DFT results

r2SCAN+rVV10 run on IrLa₃Sb [No. 62] finished: heat of formation = -1.03 eV/atom
r2SCAN run on Ca5Bi3Ti3Ta5O28 [P1] finished: heat of formation = -3.00 eV/atom
HSE06 run on Sc2HfPt2 [P-3m1] finished: heat of formation = -1.12 eV/atom
PBEsol run on B3 BeS finished: heat of formation = -1.09 eV/atom; vs experiment: formation enthalpy -55.8 kcal/mol (298 K)
vdW-DF2 run on CuSiBiS [No. 160] finished: heat of formation = -0.13 eV/atom
r2SCAN+D3(BJ)-ATM+SOC run on LuCs₃BrCl₅ [No. 1] finished: heat of formation = -2.47 eV/atom
r2SCAN+rVV10 run on CsHg2VCl8 [P-1] finished: heat of formation = -1.38 eV/atom
r2SCAN+U run on HfW6O14 [P3] finished: heat of formation = -2.15 eV/atom